amorphous O-Si (33.3 at.% Si, balance O), F at an interstitial site, site-averaged by hybrid DFT (HSE06) (remark: this method failed its lab check; a learned potential made the glass; HSE06 spreads holes too much in silica; the carrier often lies away from the defect) => trap level Et − Ev (0/−1) 2.64 eV, trap depth Ec − Et (0/−1) 4.85 eV
DyCuW2O8 [P-1] by DFT (r2SCAN) (remark: without LO-TO splitting) => maximum zone-center phonon frequency (no LO-TO splitting) 914 cm-1
orthorhombic Np2O(PO4)2 [Cmce, no. 64] by DFT (r2SCAN) => μ_Np 2.48 μ_B
triclinic LaFeO2(O2) [P-1, no. 2] by r²SCAN+U => stiffness matrix element C11 162 GPa, stiffness matrix element C12 85.5 GPa, stiffness matrix element C13 86.8 GPa, stiffness matrix element C22 183 GPa, stiffness matrix element C23 76.4 GPa, stiffness matrix element C33 205 GPa
eta-AuSn4 [Ccce], +1.6% uniaxial strain along [100] by hybrid DFT (HSE06) => lowest ω_opt(Γ) (< 0 if imaginary) 31.83 cm-1
trigonal Ta2C (10-10) [P-31m, no. 162], film thickness 7.8 Å by DFT (r2SCAN) => mean nearest-neighbour (NN) spacing 2.113 Å, slab thickness d between the centres of the outermost atoms 6.115 Å, minimum interatomic distance 2.051 Å
monoclinic ZnBe2Te3 [Cc, no. 9] by DD-r²SCANH with spin-orbit coupling => theoretical band-gap energy 2.74 eV
tetragonal Tl2HgSiTe4 (110) [I-42m, no. 121] by DFT (r2SCAN) (remark: may be polar) => E_surf 0.40 J/m^2
orthorhombic germanium selenide (100) on rhombohedral RbYS2(11-20) by r²SCAN+rVV10 => interface separation energy 0.49 J/m^2, smallest cross-interface atomic separation 2.39 Å, interface dipole barrier 1.16 eV
rhombohedral Sb8Se3 [R-3m, no. 166] by r²SCAN+D4 (remark: only rough, in a semimetal) => ωp,mid/ωp,max (principal values) 1
Bi2MnGaO6 [P1] by r²SCAN+U => stiffness matrix element C45 -0.7 GPa, stiffness matrix element C46 4.1 GPa, stiffness matrix element C56 5.0 GPa
rhombohedral TlScTe2 [R3m, no. 160] by BLYP (remark: without LO-TO splitting) => maximum zone-center phonon frequency (no LO-TO splitting) 207 cm-1
triclinic C11H15N5OS2 [P-1, no. 2] by hybrid DFT (HSE06) => theoretical band-gap energy 4.52 eV
Sr5Pa3O12 [P-62m] by hybrid DFT (HSE06) => theoretical band gap in one spin channel 5.32 eV
TlMnCr2O8 [C2/m] by r²SCAN+U => effective mass of electrons 9.60 m_0
tetragonal magnesium fluoride (100) on cubic zirconium nitride (100) by r²SCAN+rVV10 (remark: an idealized interface; this method failed its lab check) => inverse interface capacitance 1/Ci (ions relaxed) -3.6 m²/F, EOT increase with ions allowed to relax -1.2 Å
orthorhombic Ga2S3 [Imm2, no. 44], CB electrons by HSE06 + SOC => maximum PF/τ at 300 K 7.1 ×10¹⁰ W/(m K² s), maximum PF/τ at 600 K 23 ×10¹⁰ W/(m K² s), maximum PF/τ at 900 K 43 ×10¹⁰ W/(m K² s)
rhombohedral SrAg3Se3 [R-3, no. 148] by r²SCAN+rVV10 => maximum ρλ over the transport axes 33.6 ×10⁻¹⁶ Ω m²
monoclinic KGdP2O7 [C2, no. 5] by DFT (r2SCAN) => θCW -0.15 K
Ga3AlNAs3 [P3m1] by DFT-PBEsol => mean density of states in a window of roughly ±0.2 eV centred on EF 0.080 states/eV per atom, Voigt–Reuss–Hill shear modulus 32.65 GPa, Young's modulus E in the Hill approximation 86.07 GPa, C11 114.6 GPa, C12 67.79 GPa, C13 43.81 GPa
tetragonal HfCuSiP [P4/nmm, no. 129] by HSE12 => theoretical band-gap energy 0.00 eV
monoclinic Ca2Pd2Ag3 [C2/m, no. 12] by DFT (r2SCAN) => G 23.1 GPa, Young's modulus of elasticity 62.4 GPa, ν 0.35, ρ 7.06 g/cm^3, B 70.6 GPa, universal anisotropy index A^U 1.3
rhombohedral K3(B12H12)Br [R-3m, no. 166] by DFT (r2SCAN) => hole eff. mass (ab plane) 2.8 m_0, m*h,∥c 4.8 m_0
orthorhombic GdNiIn2 [Cmcm, no. 63] by DFT (r2SCAN) => magnetization M 1.84 μ_B/atom